DFT results

Within r²SCAN, Ba2Pt6SnSb in No. 12 is found to have a ΔE_hull of 38 meV/atom, a crystal binding energy relative to isolated atoms of 5.12 eV per atom, an electronic DOS g(E_F) of 0.39 per eV per atom, an unrenormalized Sommerfeld coefficient γ_0 of 9.1 mJ/(mol K²), a crystallographic density D_x of 11.63 g/cm³ and a ΔE_f with SOC of -0.680 eV per atom. TaNb14V in No. 123 was studied in r²SCAN, where its ΔE_hull equals 19 meV/atom, its crystal binding energy relative to isolated atoms equals 6.41 eV per atom, its electronic DOS g(E_F) equals 1.18 per eV per atom, its unrenormalized Sommerfeld coefficient γ_0 equals 44.5 mJ/(mol K²), its crystallographic density D_x equals 8.91 g/cm³ and its ΔE_f with SOC equals 0.005 eV per atom. Heusler Rh2CuSn in No. 225 was studied in r²SCAN, where its ΔE_hull equals 0.0 meV/atom, its crystal binding energy relative to isolated atoms equals 4.88 eV per atom, its electronic DOS g(E_F) equals 0.39 per eV per atom, its unrenormalized Sommerfeld coefficient γ_0 equals 3.68 mJ/(mol K²), its crystallographic density D_x equals 11.06 g/cm³ and its ΔE_f with SOC equals -0.364 eV per atom. Ti8MnSi2 in No. 71 was studied in r²SCAN, where its ΔE_hull equals 79 meV/atom, its crystal binding energy relative to isolated atoms equals 4.88 eV per atom, its electronic DOS g(E_F) equals 0.67 per eV per atom, its unrenormalized Sommerfeld coefficient γ_0 equals 17.4 mJ/(mol K²) and its crystallographic density D_x equals 4.80 g/cm³. SrCaBi4 in Pm was studied in r2SCAN+rVV10, where its ΔE_hull equals 4 meV/atom, its crystal binding energy relative to isolated atoms equals 3.07 eV per atom, its electronic DOS g(E_F) equals 0.26 per eV per atom, its unrenormalized Sommerfeld coefficient γ_0 equals 3.66 mJ/(mol K²), its crystallographic density D_x equals 8.34 g/cm³ and its ΔE_f with SOC equals -0.678 eV per atom. Ba12Pd5O2 in No. 12 was studied in r²SCAN, where its ΔE_hull equals 83 meV/atom, its crystal binding energy relative to isolated atoms equals 3.52 eV per atom, its electronic DOS g(E_F) equals 0.39 per eV per atom, its unrenormalized Sommerfeld coefficient γ_0 equals 17.7 mJ/(mol K²) and its crystallographic density D_x equals 5.28 g/cm³. Ti2MoNi9 in P4/mmm was studied in r²SCAN, where its ΔE_hull equals 91 meV/atom, its crystal binding energy relative to isolated atoms equals 4.98 eV per atom, its electronic DOS g(E_F) equals 0.64 per eV per atom, its unrenormalized Sommerfeld coefficient γ_0 equals 18.0 mJ/(mol K²) and its crystallographic density D_x equals 8.64 g/cm³. VFeBeGa in No. 216 was studied in r²SCAN, where its ΔE_hull equals 129 meV/atom, its crystal binding energy relative to isolated atoms equals 4.11 eV per atom, its electronic DOS g(E_F) equals 0.10 per eV per atom, its unrenormalized Sommerfeld coefficient γ_0 equals 0.92 mJ/(mol K²) and its crystallographic density D_x equals 6.84 g/cm³. Within r²SCAN, BaAu5In in No. 119 is found to have a ΔE_hull of 21 meV/atom, a crystal binding energy relative to isolated atoms of 3.55 eV per atom, an electronic DOS g(E_F) of 0.25 per eV per atom, an unrenormalized Sommerfeld coefficient γ_0 of 4.20 mJ/(mol K²), a crystallographic density D_x of 13.57 g/cm³ and a ΔE_f with SOC of -0.459 eV per atom. Within r²SCAN, TiTaNiAu in No. 99 is found to have a ΔE_hull of 54 meV/atom, a crystal binding energy relative to isolated atoms of 5.52 eV per atom, an electronic DOS g(E_F) of 0.48 per eV per atom, an unrenormalized Sommerfeld coefficient γ_0 of 4.48 mJ/(mol K²), a crystallographic density D_x of 13.04 g/cm³ and a ΔE_f with SOC of -0.363 eV per atom. RbFeCrS3 in P21/m was studied in r²SCAN, where its ΔE_hull equals 14 meV/atom, its crystal binding energy relative to isolated atoms equals 4.01 eV per atom, its electronic DOS g(E_F) equals 0.13 per eV per atom, its unrenormalized Sommerfeld coefficient γ_0 equals 1.80 mJ/(mol K²) and its crystallographic density D_x equals 3.65 g/cm³. Zr3AuAl3 in Cmcm was studied in r²SCAN, where its ΔE_hull equals 79 meV/atom, its crystal binding energy relative to isolated atoms equals 5.01 eV per atom, its electronic DOS g(E_F) equals 0.54 per eV per atom, its unrenormalized Sommerfeld coefficient γ_0 equals 8.96 mJ/(mol K²), its crystallographic density D_x equals 6.80 g/cm³ and its ΔE_f with SOC equals -0.560 eV per atom. LaMg5Ag2 in Immm was studied in r²SCAN, where its ΔE_hull equals 18 meV/atom, its crystal binding energy relative to isolated atoms equals 2.45 eV per atom, its electronic DOS g(E_F) equals 0.56 per eV per atom, its unrenormalized Sommerfeld coefficient γ_0 equals 10.56 mJ/(mol K²) and its crystallographic density D_x equals 4.19 g/cm³. Within r²SCAN, Pt5ZnAl2 in No. 65 is found to have a ΔE_hull of 4 meV/atom, a crystal binding energy relative to isolated atoms of 5.47 eV per atom, an electronic DOS g(E_F) of 0.14 per eV per atom, an unrenormalized Sommerfeld coefficient γ_0 of 2.72 mJ/(mol K²), a crystallographic density D_x of 15.7 g/cm³ and a ΔE_f with SOC of -0.801 eV per atom. Nb2Ni4Zn3 in No. 164 was studied in r²SCAN, where its ΔE_hull equals 83 meV/atom, its crystal binding energy relative to isolated atoms equals 4.16 eV per atom, its electronic DOS g(E_F) equals 0.72 per eV per atom, its unrenormalized Sommerfeld coefficient γ_0 equals 15.21 mJ/(mol K²) and its crystallographic density D_x equals 8.74 g/cm³. Within r2SCAN+rVV10, niobium ditelluride (NbTe2) in No. 166 is found to have a ΔE_hull of 0.0 meV/atom, a crystal binding energy relative to isolated atoms of 4.47 eV per atom, an electronic DOS g(E_F) of 0.38 per eV per atom, an unrenormalized Sommerfeld coefficient γ_0 of 2.67 mJ/(mol K²), a crystallographic density D_x of 7.01 g/cm³ and a ΔE_f with SOC of -0.538 eV per atom. When it is measured, the density is 7.62 g/cm³ (rhombohedral, distorted octahedral). When NbTe2 (C2/m) is measured, the Sommerfeld coefficient is 3 mJ/(mol K²). Within r²SCAN, Mg3Pd3Ga in No. 166 is found to have a ΔE_hull of 59 meV/atom, a crystal binding energy relative to isolated atoms of 3.51 eV per atom, an electronic DOS g(E_F) of 0.44 per eV per atom, an unrenormalized Sommerfeld coefficient γ_0 of 7.21 mJ/(mol K²) and a crystallographic density D_x of 6.41 g/cm³. NiRh3B2 in C2/m was studied in r²SCAN, where its ΔE_hull equals 13 meV/atom, its crystal binding energy relative to isolated atoms equals 5.86 eV per atom, its electronic DOS g(E_F) equals 0.57 per eV per atom, its unrenormalized Sommerfeld coefficient γ_0 equals 8.10 mJ/(mol K²) and its crystallographic density D_x equals 9.55 g/cm³. PtAg6Au12 in R-3 was studied in r²SCAN, where its ΔE_hull equals 22 meV/atom, its crystal binding energy relative to isolated atoms equals 3.41 eV per atom, its electronic DOS g(E_F) equals 0.29 per eV per atom, its unrenormalized Sommerfeld coefficient γ_0 equals 13.1 mJ/(mol K²), its crystallographic density D_x equals 16.2 g/cm³ and its ΔE_f with SOC equals -0.039 eV per atom. YbHg3 in No. 194 was studied in r²SCAN, where its ΔE_hull equals 0.0 meV/atom, its crystal binding energy relative to isolated atoms equals 1.29 eV per atom, its electronic DOS g(E_F) equals 0.54 per eV per atom, its unrenormalized Sommerfeld coefficient γ_0 equals 5.04 mJ/(mol K²), its crystallographic density D_x equals 13.44 g/cm³ and its ΔE_f with SOC equals -0.481 eV per atom. Within r²SCAN, SrLa5Zn4 in No. 123 is found to have a ΔE_hull of 30 meV/atom, a crystal binding energy relative to isolated atoms of 2.97 eV per atom, an electronic DOS g(E_F) of 0.81 per eV per atom, an unrenormalized Sommerfeld coefficient γ_0 of 19.1 mJ/(mol K²) and a crystallographic density D_x of 5.69 g/cm³. Within r²SCAN, WFeRh2 in No. 139 is found to have a ΔE_hull of 55 meV/atom, a crystal binding energy relative to isolated atoms of 6.05 eV per atom, an electronic DOS g(E_F) of 0.58 per eV per atom, an unrenormalized Sommerfeld coefficient γ_0 of 5.48 mJ/(mol K²), a crystallographic density D_x of 13.41 g/cm³ and a ΔE_f with SOC of -0.162 eV per atom. Within r²SCAN, W4Ir5Ga in No. 123 is found to have a ΔE_hull of 13 meV/atom, a crystal binding energy relative to isolated atoms of 7.36 eV per atom, an electronic DOS g(E_F) of 0.35 per eV per atom, an unrenormalized Sommerfeld coefficient γ_0 of 8.3 mJ/(mol K²), a crystallographic density D_x of 19.99 g/cm³ and a ΔE_f with SOC of -0.315 eV per atom. Within r²SCAN, Ti3Rh3Ga2 in R3m is found to have a ΔE_hull of 15 meV/atom, a crystal binding energy relative to isolated atoms of 5.32 eV per atom, an electronic DOS g(E_F) of 0.15 per eV per atom, an unrenormalized Sommerfeld coefficient γ_0 of 2.80 mJ/(mol K²) and a crystallographic density D_x of 8.49 g/cm³. V6Mn5Fe in No. 71 was studied in r²SCAN, where its ΔE_hull equals 3 meV/atom, its crystal binding energy relative to isolated atoms equals 4.27 eV per atom, its electronic DOS g(E_F) equals 0.61 per eV per atom, its unrenormalized Sommerfeld coefficient γ_0 equals 17.4 mJ/(mol K²) and its crystallographic density D_x equals 6.63 g/cm³. Within r2SCAN+rVV10, Sr2YSe3 in No. 164 is found to have a ΔE_hull of 24 meV/atom, a crystal binding energy relative to isolated atoms of 4.97 eV per atom, an electronic DOS g(E_F) of 0.25 per eV per atom, an unrenormalized Sommerfeld coefficient γ_0 of 3.48 mJ/(mol K²) and a crystallographic density D_x of 5.02 g/cm³. Zr3CSb in No. 63 was studied in r²SCAN, where its ΔE_hull equals 0.0 meV/atom, its crystal binding energy relative to isolated atoms equals 6.35 eV per atom, its electronic DOS g(E_F) equals 0.45 per eV per atom, its unrenormalized Sommerfeld coefficient γ_0 equals 5.30 mJ/(mol K²), its crystallographic density D_x equals 7.20 g/cm³ and its ΔE_f with SOC equals -0.901 eV per atom. Nb4SiC2S in P-6m2 was studied in r²SCAN, where its ΔE_hull equals 65 meV/atom, its crystal binding energy relative to isolated atoms equals 6.84 eV per atom, its electronic DOS g(E_F) equals 0.42 per eV per atom, its unrenormalized Sommerfeld coefficient γ_0 equals 7.92 mJ/(mol K²) and its crystallographic density D_x equals 6.83 g/cm³. CaPt3In2 in No. 191 was studied in r²SCAN, where its ΔE_hull equals 95 meV/atom, its crystal binding energy relative to isolated atoms equals 4.71 eV per atom, its electronic DOS g(E_F) equals 0.29 per eV per atom, its unrenormalized Sommerfeld coefficient γ_0 equals 4.14 mJ/(mol K²), its crystallographic density D_x equals 11.64 g/cm³ and its ΔE_f with SOC equals -0.690 eV per atom. Within r²SCAN, LaAg5Ga2 in No. 71 is found to have a ΔE_hull of 98 meV/atom, a crystal binding energy relative to isolated atoms of 3.20 eV per atom, an electronic DOS g(E_F) of 0.39 per eV per atom, an unrenormalized Sommerfeld coefficient γ_0 of 7.44 mJ/(mol K²) and a crystallographic density D_x of 8.45 g/cm³. Within r²SCAN, Mn4Ni8Ga3Ge in R-3m is found to have a ΔE_hull of 13 meV/atom, a crystal binding energy relative to isolated atoms of 4.27 eV per atom, an electronic DOS g(E_F) of 0.64 per eV per atom, an unrenormalized Sommerfeld coefficient γ_0 of 24.2 mJ/(mol K²) and a crystallographic density D_x of 8.39 g/cm³. Pt2AgSn in P4/mmm was studied in r²SCAN, where its ΔE_hull equals 100 meV/atom, its crystal binding energy relative to isolated atoms equals 4.62 eV per atom, its electronic DOS g(E_F) equals 0.31 per eV per atom, its unrenormalized Sommerfeld coefficient γ_0 equals 2.96 mJ/(mol K²), its crystallographic density D_x equals 15.18 g/cm³ and its ΔE_f with SOC equals -0.213 eV per atom.